Computed values

We ran DFT (r2SCAN) on the Ba-Co-Al compound BaCo2Al5 [Immm] and found that its shear modulus is 48.5 GPa, its Young's modulus is 115 GPa, its Poisson ratio is 0.18, its density is 4.32 g/cm³, its hydrostatic bulk modulus is 56.0 GPa and its universal anisotropy index is 0.71.
When (NO)(BF4) [P212121] is calculated with r2SCAN+rVV10, the shear modulus is 10 GPa and the Young's modulus is 25 GPa.
We ran r2SCAN+rVV10 on ordered W0.25Mo0.75TeSe [P3m1] and found that its shear modulus is 33.1 GPa, its Young's modulus is 79.9 GPa, its Poisson ratio is 0.21, its density is 7.80 g/cm³, its hydrostatic bulk modulus is 36.4 GPa and its universal anisotropy index is 2.9.
When the Ca-Pd-Bi compound CaPd3Bi2 [C2/m] is calculated with DFT (r2SCAN), the shear modulus is 12.9 GPa, the Young's modulus is 36.5 GPa, the Poisson ratio is 0.42, the density is 9.81 g/cm³, the hydrostatic bulk modulus is 72.3 GPa and the universal anisotropy index is 9.4.
We ran DFT (r2SCAN) on the Sc-Ni compound Sc2Ni [Fd-3m] and found that its shear modulus is 31 GPa and its Young's modulus is 83 GPa.
When the La-Ni-In compound La2Ni2In [P4/mbm] is calculated with DFT (r2SCAN), the shear modulus is 27.1 GPa, the Young's modulus is 71.7 GPa, the Poisson ratio is 0.32, the density is 7.51 g/cm³, the hydrostatic bulk modulus is 66.8 GPa and the universal anisotropy index is 0.61.
We ran DFT (r2SCAN) on YGaO3 [R-3] and found that its shear modulus is 59 GPa and its Young's modulus is 158 GPa.
We ran DFT (r2SCAN) on Y3Au3Sb4 [I-43d] and found that its shear modulus is 42 GPa and its Young's modulus is 109 GPa.
We ran DFT (r2SCAN) on DyFe2Ge2 (dysprosium iron germanide) [I4/mmm] and found that its shear modulus is 57.9 GPa, its Young's modulus is 149 GPa, its Poisson ratio is 0.28, its density is 8.39 g/cm³, its hydrostatic bulk modulus is 115 GPa and its universal anisotropy index is 0.34.
When Cs3SbS3 [P213] is calculated with r2SCAN+rVV10, the shear modulus is 6.2 GPa, the Young's modulus is 16.4 GPa, the Poisson ratio is 0.32, the density is 3.84 g/cm³, the hydrostatic bulk modulus is 15.0 GPa and the universal anisotropy index is 0.04.
When ThFeAl4 [Pmma] is calculated with DFT (r2SCAN), the shear modulus is 74 GPa and the Young's modulus is 177 GPa.
When the Au-Ga-Sn compound Au2Ga2Sn [P63/mmc] is calculated with DFT (r2SCAN), the shear modulus is 26.1 GPa, the Young's modulus is 71.2 GPa, the Poisson ratio is 0.36, the density is 10.6 g/cm³, the hydrostatic bulk modulus is 87.4 GPa and the universal anisotropy index is 0.80.